compound, symmetry, system, functional, remark, "Ea(N2(g) dissociative adsorption, r2SCAN) [eV]"
C10CaThY6, Pm, (001) face, DFT (r2SCAN), "on the second side of (001), with the saddle 0.58 eV below the gas", 0.00